Simulation summary

| compound | space group | functional | remark | magnetic moment [μB/formula unit] |
|---|---|---|---|---|
| Na3BaNiBi5 | P4/nmm | r²SCAN+rVV10 | - | 0.00 |
| BeMgS2 | Pna21, orthorhombic | DFT (r2SCAN) | - | 0.00 |
| Ca2Ge3O8 | R-3m, rhombohedral | DFT (r2SCAN) | - | 0.00 |
| HfOV2 | Cmmm, orthorhombic | AM05 | - | 0.00 |
| FeMnPt6 | P4/mmm, tetragonal | WC | - | 8.64 |
| Hg2TeCl2 | P21/m | r²SCAN+rVV10 | - | 0.00 |
| Y5Zn3 | P4/mmm | DFT (r2SCAN) | - | 0.00 |
| α-GeTe | R3m, rhombohedral | vdW-DF3-opt2 | - | 0.00 |
| RbAgCd3Te4 | Cm | r²SCAN+rVV10 | - | 0.00 |
| Al24SbTi7 | P4/mmm, tetragonal | DFT (r2SCAN) | - | 0.00 |
| CsF6KRu | F-43m, cubic | DFT (PBE) | another spin order may be lower | 2.00 |
| BaSnMoO6 | C2/m | DFT (r2SCAN) | - | 0.00 |
| CaPPd3 | Aea2, orthorhombic | r²SCAN+rVV10 | - | 0.00 |
| GaPdRh | Pnma, orthorhombic | DFT (r2SCAN) | - | 0.00 |
| B2CoO6Sr2 | C2/m, monoclinic | BEEF-vdW | other calculations of this phase find no net moment | 3.00 |
| Cu2MnNi | I-4m2, tetragonal | DFT (PBEsol) | - | 3.96 |